At the r2SCAN level, SnAu₆Pd₂ (P4₂/mnm) shows an interband imaginary permittivity ε″ at 3 eV of 9.9 and an interband imaginary permittivity ε″ at 5 eV of 5.7.

According to r2SCAN, Tm3Cu4Ge4 (Immm) has an interband imaginary permittivity ε″ at 0.5 eV of 38, an interband imaginary permittivity ε″ at 0.75 eV of 22, an interband imaginary permittivity ε″ at 1 eV of 14, an interband imaginary permittivity ε″ at 1.25 eV of 14, an interband imaginary permittivity ε″ at 1.5 eV of 14 and an interband imaginary permittivity ε″ at 2 eV of 18.

According to r2SCAN, Ag₂Pt₅Mn (I4/mmm) has an interband imaginary permittivity ε″ at 3 eV of 12 and an interband imaginary permittivity ε″ at 5 eV of 4.8.

At the r2SCAN level, Ag₈Ge (I4/mmm) shows an interband imaginary permittivity ε″ at 0.5 eV of 110, an interband imaginary permittivity ε″ at 0.75 eV of 97, an interband imaginary permittivity ε″ at 1 eV of 52, an interband imaginary permittivity ε″ at 1.25 eV of 32, an interband imaginary permittivity ε″ at 1.5 eV of 17 and an interband imaginary permittivity ε″ at 2 eV of 9.0.

According to r2SCAN, VMgB₃ (Cmcm) has an interband imaginary permittivity ε″ at 0.5 eV of 20, an interband imaginary permittivity ε″ at 0.75 eV of 18, an interband imaginary permittivity ε″ at 1 eV of 22, an interband imaginary permittivity ε″ at 1.25 eV of 26, an interband imaginary permittivity ε″ at 1.5 eV of 26 and an interband imaginary permittivity ε″ at 2 eV of 22.

According to r2SCAN, OsTb₂B₆ (Pbam) has an interband imaginary permittivity ε″ at 0.5 eV of 15, an interband imaginary permittivity ε″ at 0.75 eV of 11, an interband imaginary permittivity ε″ at 1 eV of 11, an interband imaginary permittivity ε″ at 1.25 eV of 11, an interband imaginary permittivity ε″ at 1.5 eV of 14 and an interband imaginary permittivity ε″ at 2 eV of 14.

According to r2SCAN, Nb₄Ta₅Zr (P4/mmm) has an interband imaginary permittivity ε″ at 3 eV of 17 and an interband imaginary permittivity ε″ at 5 eV of 21.

At the r2SCAN level, Zr₃O (P6₃22) shows an interband imaginary permittivity ε″ at 0.5 eV of 55, an interband imaginary permittivity ε″ at 0.75 eV of 31, an interband imaginary permittivity ε″ at 1 eV of 34, an interband imaginary permittivity ε″ at 1.25 eV of 28, an interband imaginary permittivity ε″ at 1.5 eV of 24 and an interband imaginary permittivity ε″ at 2 eV of 20.

According to r2SCAN, Rh₉HfSc₂ (P4/mmm) has an interband imaginary permittivity ε″ at 3 eV of 18 and an interband imaginary permittivity ε″ at 5 eV of 10.

According to r2SCAN, TiNbMnCo (P4mm) has an interband imaginary permittivity ε″ at 3 eV of 29 and an interband imaginary permittivity ε″ at 5 eV of 13.

According to r2SCAN, Cu6AuZn2 (C2/m) has an interband imaginary permittivity ε″ at 0.5 eV of 65, an interband imaginary permittivity ε″ at 0.75 eV of 16, an interband imaginary permittivity ε″ at 1 eV of 6.5, an interband imaginary permittivity ε″ at 1.25 eV of 3.7, an interband imaginary permittivity ε″ at 1.5 eV of 2.2 and an interband imaginary permittivity ε″ at 2 eV of 2.0.

At the r2SCAN level, PdCr₂C (R3m) shows an interband imaginary permittivity ε″ at 3 eV of 17 and an interband imaginary permittivity ε″ at 5 eV of 8.5.

At the r2SCAN level, ordered ZrSb₀.₂₅As₀.₅P₀.₂₅ (P6̄m2) shows an interband imaginary permittivity ε″ at 0.5 eV of 57, an interband imaginary permittivity ε″ at 0.75 eV of 43, an interband imaginary permittivity ε″ at 1 eV of 37, an interband imaginary permittivity ε″ at 1.25 eV of 31, an interband imaginary permittivity ε″ at 1.5 eV of 27 and an interband imaginary permittivity ε″ at 2 eV of 17.

According to r2SCAN, Sn₂NiSc₆ (P6̄2m) has an interband imaginary permittivity ε″ at 0.5 eV of 36, an interband imaginary permittivity ε″ at 0.75 eV of 21, an interband imaginary permittivity ε″ at 1 eV of 26, an interband imaginary permittivity ε″ at 1.25 eV of 23, an interband imaginary permittivity ε″ at 1.5 eV of 17 and an interband imaginary permittivity ε″ at 2 eV of 10.

At the r2SCAN level, BiSn₃Pt₄Sr₂ (P4̄m2) shows an interband imaginary permittivity ε″ at 3 eV of 6.4 and an interband imaginary permittivity ε″ at 5 eV of 7.6.

At the r2SCAN level, RuNiYGe₂ (I4̄m2) shows an interband imaginary permittivity ε″ at 3 eV of 11 and an interband imaginary permittivity ε″ at 5 eV of 8.4.

According to r2SCAN, Al₃MoTi₂ (Cmmm) has an interband imaginary permittivity ε″ at 3 eV of 16 and an interband imaginary permittivity ε″ at 5 eV of 8.8.

According to r2SCAN, V3MoCr2 (P4/mmm) has an interband imaginary permittivity ε″ at 0.5 eV of 84, an interband imaginary permittivity ε″ at 0.75 eV of 38, an interband imaginary permittivity ε″ at 1 eV of 30, an interband imaginary permittivity ε″ at 1.25 eV of 25, an interband imaginary permittivity ε″ at 1.5 eV of 29 and an interband imaginary permittivity ε″ at 2 eV of 31.

At the r2SCAN level, ZnPt₄Ni₃ (I4/mmm) shows an interband imaginary permittivity ε″ at 0.5 eV of 112, an interband imaginary permittivity ε″ at 0.75 eV of 72, an interband imaginary permittivity ε″ at 1 eV of 50, an interband imaginary permittivity ε″ at 1.25 eV of 35, an interband imaginary permittivity ε″ at 1.5 eV of 28 and an interband imaginary permittivity ε″ at 2 eV of 22.

According to r2SCAN, Rh₅Mg₂B₄ (Fmmm) has an interband imaginary permittivity ε″ at 0.5 eV of 23, an interband imaginary permittivity ε″ at 0.75 eV of 27, an interband imaginary permittivity ε″ at 1 eV of 26, an interband imaginary permittivity ε″ at 1.25 eV of 28, an interband imaginary permittivity ε″ at 1.5 eV of 24 and an interband imaginary permittivity ε″ at 2 eV of 16.

At the r2SCAN level, Rh₃Si₂ (P3̄m1) shows an interband imaginary permittivity ε″ at 0.5 eV of 29, an interband imaginary permittivity ε″ at 0.75 eV of 20, an interband imaginary permittivity ε″ at 1 eV of 18, an interband imaginary permittivity ε″ at 1.25 eV of 18, an interband imaginary permittivity ε″ at 1.5 eV of 19 and an interband imaginary permittivity ε″ at 2 eV of 18.

At the r2SCAN level, SnRh₅ (Cmmm) shows an interband imaginary permittivity ε″ at 3 eV of 16 and an interband imaginary permittivity ε″ at 5 eV of 5.7.

According to r2SCAN, GaCoV₆ (Pm3̄) has an interband imaginary permittivity ε″ at 0.5 eV of 88, an interband imaginary permittivity ε″ at 0.75 eV of 62, an interband imaginary permittivity ε″ at 1 eV of 77, an interband imaginary permittivity ε″ at 1.25 eV of 64, an interband imaginary permittivity ε″ at 1.5 eV of 46 and an interband imaginary permittivity ε″ at 2 eV of 32.

At the r2SCAN level, CaLa2Ru6P6 (Immm) shows an interband imaginary permittivity ε″ at 0.5 eV of 33, an interband imaginary permittivity ε″ at 0.75 eV of 19, an interband imaginary permittivity ε″ at 1 eV of 16, an interband imaginary permittivity ε″ at 1.25 eV of 16, an interband imaginary permittivity ε″ at 1.5 eV of 14 and an interband imaginary permittivity ε″ at 2 eV of 14.

According to r2SCAN+rVV10, HfSe₅ (Cmcm) has an interband imaginary permittivity ε″ at 0.5 eV of 17, an interband imaginary permittivity ε″ at 0.75 eV of 20, an interband imaginary permittivity ε″ at 1 eV of 19, an interband imaginary permittivity ε″ at 1.25 eV of 23, an interband imaginary permittivity ε″ at 1.5 eV of 17 and an interband imaginary permittivity ε″ at 2 eV of 18.

At the r2SCAN level, Rh₂AuS₄ (Fd3̄m) shows an interband imaginary permittivity ε″ at 0.5 eV of 11, an interband imaginary permittivity ε″ at 0.75 eV of 6.1, an interband imaginary permittivity ε″ at 1 eV of 3.1, an interband imaginary permittivity ε″ at 1.25 eV of 4.1, an interband imaginary permittivity ε″ at 1.5 eV of 11 and an interband imaginary permittivity ε″ at 2 eV of 12.

According to r2SCAN, Pd₃RuAs₂ (Ibam) has an interband imaginary permittivity ε″ at 3 eV of 15 and an interband imaginary permittivity ε″ at 5 eV of 6.9.

At the r2SCAN level, AlIr₂B₂ (I4/mmm) shows an interband imaginary permittivity ε″ at 0.5 eV of 12, an interband imaginary permittivity ε″ at 0.75 eV of 9.0, an interband imaginary permittivity ε″ at 1 eV of 9.2, an interband imaginary permittivity ε″ at 1.25 eV of 6.1, an interband imaginary permittivity ε″ at 1.5 eV of 4.9 and an interband imaginary permittivity ε″ at 2 eV of 4.0.

At the r2SCAN level, AuPtPd₂ (R3m) shows an interband imaginary permittivity ε″ at 0.5 eV of 132, an interband imaginary permittivity ε″ at 0.75 eV of 64, an interband imaginary permittivity ε″ at 1 eV of 39, an interband imaginary permittivity ε″ at 1.25 eV of 32, an interband imaginary permittivity ε″ at 1.5 eV of 29 and an interband imaginary permittivity ε″ at 2 eV of 20.

According to r2SCAN, ordered Y₅Ge₁.₅Si₁.₅ (P6̄2m) has an interband imaginary permittivity ε″ at 0.5 eV of 20, an interband imaginary permittivity ε″ at 0.75 eV of 19, an interband imaginary permittivity ε″ at 1 eV of 14, an interband imaginary permittivity ε″ at 1.25 eV of 16, an interband imaginary permittivity ε″ at 1.5 eV of 21 and an interband imaginary permittivity ε″ at 2 eV of 17.

According to r2SCAN+rVV10, YCBr (C2/m) has an interband imaginary permittivity ε″ at 0.5 eV of 7.0, an interband imaginary permittivity ε″ at 0.75 eV of 1.9, an interband imaginary permittivity ε″ at 1 eV of 1.0, an interband imaginary permittivity ε″ at 1.25 eV of 0.79, an interband imaginary permittivity ε″ at 1.5 eV of 0.60 and an interband imaginary permittivity ε″ at 2 eV of 0.28.

At the r2SCAN+rVV10 level, GdPo (P6̄m2) shows an interband imaginary permittivity ε″ at 0.5 eV of 2.7, an interband imaginary permittivity ε″ at 0.75 eV of 4.4, an interband imaginary permittivity ε″ at 1 eV of 7.1, an interband imaginary permittivity ε″ at 1.25 eV of 7.9, an interband imaginary permittivity ε″ at 1.5 eV of 9.3 and an interband imaginary permittivity ε″ at 2 eV of 7.4.